* Ba2SrTi3O9 in P3m1, No. 156: rigid-ion Morse (force field) (remark: doubtful) conventional cell volume (Z = 1) 188.7 Å³
* La3BiSe3 in C2/m, No. 12: SevenNet-l3i5+D3(BJ) (machine-learned potential) cell volume V (28 atoms) 985.4 Å³, volume per atom 35.19 Å³
* NiCu3 in Cmmm, No. 65: rSCAN conventional cell volume (8 atoms) 89.24 Å³
* Cu2InAlSe4 in I-4, No. 82: DFT-HSE06 unit-cell volume 374.1 Å³, number of formula units Z 2
* LiAg in P63/mmc, No. 194: DFT-PBE unit cell volume 66.39 Å³, number of formula units Z 2
* PdAs2S4 in P21/c, No. 14: r²SCAN+rVV10 volume of the unit cell (Z = 2) 305.9 Å³, volume per atom 21.85 Å³
* GeScSbSe4 in I-4m2: PET-OMat-S (machine-learned potential) volume of the conventional unit cell (Z = 2) 356.6 Å³
* Ca3AgMg2 in P4/mmm, No. 123: DFT (LDA) conventional cell volume (Z = 1) 159.1 Å³
* AgCdBr3 in P21, No. 4: r²SCAN+D4 conventional cell volume 312.4 Å³, number of formula units Z 2
* Tm5CuHg2 in I4/mcm, No. 140: DFT-r2SCAN volume of the unit cell 789.4 Å³, number of atoms in the cell 32
* FrCdAs in P-6m2, No. 187: PET-MAD-S 1.6 (machine-learned potential) volume of the unit cell 109.0 Å³, number of formula units Z 1
* ordered Al0.5In0.5N in R3m, No. 160: PET-MAD-S 1.6+D3(BJ) (machine-learned potential) unit-cell volume (hexagonal axes, 12 atoms) 153.2 Å³